DFT results

formula, space group, method, longitudinal elastic wave velocity of the polycrystalline aggregate [km/s], transverse elastic wave velocity v_t of the polycrystalline material [km/s], θ_D from the elastic constants C_ij [K]
CuHg₂GaS₄, I4̄2m, "r2SCAN, from the elastic constants", 3.98, 1.89, 223